Computed values

At the DFT-r2SCAN level, NiPaTe [P4/nmm, no. 129] (remark: the magnetic order is undecided) shows a total magnetization of 0.00 μB per formula unit.

At the DFT-PBE level, Fe4Pb4Sr3 [Immm, no. 71] (remark: another spin order may be lower) shows a magnetic moment of 11.51 μB/formula unit.

According to DFT-r2SCAN, Ir2P2Pm [P3_121, no. 152] (remark: 4f moments left out) has a net moment per formula unit of 0.00 μB.

At the DFT-r2SCAN level, orthorhombic mercuric oxide shows a net magnetic moment of 0.00 μB per formula unit.